Calculated properties

monoclinic Ac<sub>3</sub>Zn<sub>2</sub>Si<sub>4</sub> (C2/m), element: Zn / PBEsol, harmonic, at constant volume / harmonic heat capacity at 298 K by PBEsol: 207.9 J/(mol K)
hexagonal YGa<sub>2</sub> (P6/mmm), element: Ga / PBEsol, harmonic, at constant volume / harmonic heat capacity at 298 K by PBEsol: 71.1 J/(mol K)
V4GaSnC2 (P-6m2) / PBEsol, harmonic, at constant volume / harmonic heat capacity at 298 K by PBEsol: 158.4 J/(mol K)
hexagonal Ti<sub>3</sub>Si<sub>2</sub> (P6<sub>3</sub>/mmc) / PBEsol, harmonic, at constant volume / harmonic heat capacity at 298 K by PBEsol: 107.5 J/(mol K)
tetragonal Au<sub>3</sub>Cd<sub>5</sub> (I4/mcm), element: Au / PBEsol, harmonic, at constant volume / harmonic heat capacity at 298 K by PBEsol: 196.0 J/(mol K)
elpasolite Cs2NaBiF6 (Fm-3m), element: F / PBEsol, harmonic, at constant volume / harmonic heat capacity at 298 K by PBEsol: 234 J/(mol K)
perovskite calcium titanate (CaTiO3) (Pnma) / PBEsol, harmonic, at constant volume / harmonic heat capacity at 298 K by PBEsol: 98.5 J/(mol K) [experimental value: heat capacity = 97.6 J/(mol K) (298 K)]
L12 FePd3 (Pm-3m) / PBEsol, harmonic, at constant volume / harmonic heat capacity at 298 K by PBEsol: 94.8 J/(mol K)
monoclinic HfB<sub>2</sub>O<sub>5</sub> (P2<sub>1</sub>/c) / PBEsol, harmonic, at constant volume / harmonic heat capacity at 298 K by PBEsol: 110.4 J/(mol K)
trigonal AlSiTe<sub>3</sub> (P-31m) / PBEsol, harmonic, at constant volume / harmonic heat capacity at 298 K by PBEsol: 115.5 J/(mol K)
Na4Pd2O (P4/nmm) / PBEsol, harmonic, at constant volume / harmonic heat capacity at 298 K by PBEsol: 163.1 J/(mol K)
Nd2Ir2O7 (Fd-3m) / PBEsol, harmonic, at constant volume / harmonic heat capacity at 298 K by PBEsol: 212 J/(mol K)